DFT results

| Formula | Space group | Functional | Result |
|---|---|---|---|
| C1 Ir1 V2 | R3m | PBEsol | cell volume (hexagonal axes) 134.4 Å³; number of formula units Z 3 |
| ordered Si0.5Sn0.375Ge0.125 | Pm | PBEsol | volume of the conventional unit cell 210.1 Å³; number of atoms in the cell 8 |
| Ce1 Pd2 Zn3 | P6/mmm | MACE-MPA-0 (machine-learned potential) | volume of the conventional unit cell 107.9 Å³; number of formula units Z 1 |
| Be1 Cu3 Mg3 | P3m1 | PBEsol | cell volume V 303.7 Å³; number of atoms in the cell 21 |